First-principles data

formula, space group, theory, remark, magnetic moment [μB/formula unit]
orthorhombic Al2WN4, "Cmmm, #65", r2SCAN, -, 0.00
rhombohedral In2Bi, "R-3m, #166", r2SCAN, -, 0.00
CdMnTi2O6, R3, LDA, another spin order may be lower, 5.0
tetragonal Rb2TlInTe4, "I-4, #82", r2SCAN+rVV10, -, 0.00
CdSb7As, P3m1, PBEsol, -, 0.00
MgZrTe2, P63/mmc, r2SCAN+rVV10, -, 0.00
monoclinic Rb4Sb2O5, "P21/m, #11", r2SCAN+rVV10, -, 0.00
YAgSi, P-62m, r2SCAN, -, 0.00